r2SCAN+U run on Mn4OF8 (Cc) finished: bulk modulus = 33 GPa
r²SCAN run on Mg3Pt4B3 (I-43d) finished: colour CIELAB (L*) = 79, colour CIELAB (a*) = 0.00, colour CIELAB (b*) = 8, colour CIELAB (C*) = 8
r²SCAN run on Ge3Si4 (R-3m), neutral silicon-site vacancy (V(Si)) (site 4 of 4), 42-atom host supercell, Si-rich regime (remark: doubtful) finished: defect formation energy = 3.16 eV
r²SCAN run on CaGeWO6 (P-31c), temp. 300 K finished: lattice thermal conductivity within one 100 nm grain (a) = 4.3 W/(m K), lattice thermal conductivity within one 100 nm grain (b) = 4.3 W/(m K), lattice thermal conductivity within one 100 nm grain (c) = 2.1 W/(m K)
HSE06 run on Ra2MnO6H6 (P21/c) finished: sizes of the largest moments within atomic spheres (Mn) = 4.24 μB
r2SCAN+rVV10 shifted to the HSE06 gap run on LiBrO3 (P21) finished: refractive index at long wavelengths = 1.69, electronic permittivity = 2.87, refractive index at 589 nm = 1.72, birefringence at long wavelengths = 0.235, birefringence at 589 nm = 0.251, Abbe number = 40
r2SCAN+rVV10 run on Ca2Ga2Se2S3 (P-3m1) finished: shear modulus = 21.4 GPa, Young's modulus = 54.4 GPa, Poisson ratio = 0.27, density = 3.64 g/cm³, hydrostatic bulk modulus = 37.4 GPa, universal anisotropy index = 0.73
PET-OMat-S (machine-learned potential) run on Ni3In4Sn (P4mm) finished: volume = 18.9 Å³ per atom
OFR2 run on columbium carbide (NbC) (P-6m2) finished: energy of formation = -0.29 eV per atom [experiment: NbC (Fm-3m): formation enthalpy -33.2 kcal/mol (298 K)]
r2SCAN+rVV10 run on SnAlF5(031) surface (Immm) finished: surface energy = 0.32 J/m²
MACE-MPA-0 (machine-learned potential) run on CrMoV2 (Fm-3m) finished: bulk modulus = 246 GPa
r²SCAN run on SnHfO4 (P2/c) finished: binding energy of a hydrogen-like donor = 34.4 meV, orbital radius of a hydrogen-like donor = 12.8 Å, static permittivity that screens a point charge = 16.1
vdW-DF-cx run on Zn2Zr5Hf3 (Amm2) (remark: doubtful: it includes the strain energy of another functional's geometry) finished: energy of formation = -0.08 eV per atom
r2SCAN shifted to the HSE06 gap run on IrTlLi6O6 (R-3m) finished: refractive index at long wavelengths = 2.45, electronic permittivity = 5.98, refractive index at 589 nm = 2.44, birefringence at long wavelengths = 0.181, birefringence at 589 nm = 1.474, onset of direct absorption at 1 per μm = 1.62 eV
r2SCAN+rVV10 with HSE06 band edges run on Nb2AlC (0001) [P63/mmc] on top of GaGeTe (0001) [R-3m] (remark: this method failed a lab check: a barrier's change between two metals on one substrate) finished: electron barrier = 0.446 eV, hole barrier = 0.358 eV
r²SCAN run on BiCuLi2 (F-43m) finished: density = 6.99 g/cm³, energy above competing phases = 96 meV/atom, cohesive energy = 2.66 eV/atom
r2SCAN with spin–orbit coupling run on HgAg2SiSe2S2 (Fmm2), electrons in the conduction band (remark: The undoped crystal's own electrons and holes change the coefficient by 10 μV/K or more up to 10¹⁸ per cm³ at 600 K and up to 10¹⁹ at 900 K, and the second set's often at heavier doping and lower temperature too. Those values hang on the gap, and on giving electrons and holes the same relaxation time. r2SCAN usually makes a gap too narrow. HSE06 gives these bands a gap of 1.08 eV) finished: highest power factor over relaxation time (300 K) = 2.2 ×10¹⁰ W/(m K² s), highest power factor over relaxation time (600 K) = 11 ×10¹⁰ W/(m K² s), highest power factor over relaxation time (900 K) = 22 ×10¹⁰ W/(m K² s)
TASK run on HT-copper cyanide, same cell size and shape as AgCN finished: theoretical band gap = 3.18 eV
r²SCAN run on In21Pd10Pr4 (C2/m) finished: interband ε2 (3 eV) = 14, interband ε2 (5 eV) = 6.5
r²SCAN run on InPd2(210) surface (Pnma), top layer PdIn, then Pd finished: tensile surface stress averaged over directions = 1.9 N/m
HSE06 with spin–orbit coupling run on In2Cu2Se3S (C2), electrons in the conduction band finished: highest power factor over relaxation time (300 K) = 1.2 ×10¹⁰ W/(m K² s), highest power factor over relaxation time (600 K) = 3.3 ×10¹⁰ W/(m K² s), highest power factor over relaxation time (900 K) = 6.0 ×10¹⁰ W/(m K² s)
r2SCAN+rVV10 run on MnMoSe4 (P-6m2) finished: shear modulus = 25.9 GPa, Young's modulus = 64.4 GPa, Poisson ratio = 0.24, density = 6.24 g/cm³, hydrostatic bulk modulus = 34.2 GPa, universal anisotropy index = 3.7
HSE06 run on Mo2WTe2Se4 (P3m1) finished: theoretical least direct gap = 0.97 eV, theoretical band gap with spin-orbit coupling = 0.79 eV, theoretical least direct gap with spin-orbit coupling = 0.79 eV
r2SCAN+U run on manganese tris(metaphosphate) (MnP3O9) (P212121) finished: nearest neighbours (P–O) = 1.47 Å, nearest neighbours (Mn–O) = 1.90 Å
HSE06 with spin–orbit coupling run on GaZn2O2N (Cmc21), valence-band holes finished: Seebeck coefficient at 900 K (doping 1e+18 per cm³) = 804 μV/K, Seebeck coefficient at 900 K (doping 1e+19 per cm³) = 606 μV/K, Seebeck coefficient at 900 K (doping 1e+20 per cm³) = 409 μV/K, Seebeck coefficient at 900 K (doping 1e+21 per cm³) = 224 μV/K
r²SCAN run on CuPt2Ni (R-3m) finished: volume = 13.5 Å³ per atom
r²SCAN run on mooihoekite (Fe9Cu9S16) finished: net moment = 0.09 μB per atom
r²SCAN run on elemental manganese (Mn) (Cmcm) finished: net moment = 0.00 μB per atom
r²SCAN run on Sr2PtSi3 (Fmmm) finished: mean Bader basin volume (Sr) = 19.0 Å³, mean Bader basin volume (Pt) = 30.9 Å³, mean Bader basin volume (Si) = 23.2 Å³
DSH run on K2TlAsF6 (R3) finished: theoretical smallest direct gap = 7.836 eV
r2SCAN+rVV10 with HSE06 band edges run on CuSbS3 (R-3), native antimony interstitial (Sb(i)), optimal growth conditions for forming the defect (remark: further charges may be stable) finished: formation energy with Fermi level at valence band top (charge +3) = -0.51 eV, formation energy with Fermi level at valence band top (charge +2) = -0.07 eV, formation energy with Fermi level at valence band top (charge +1) = 0.52 eV, formation energy with Fermi level at valence band top (charge 0) = 1.38 eV
PBEsol run on CuAg3S2 (I41/a), under biaxial strain of -0.8% in the (001) plane (remark: doubtful) finished: hole mass (harmonic mean over directions) = 0.545 m_e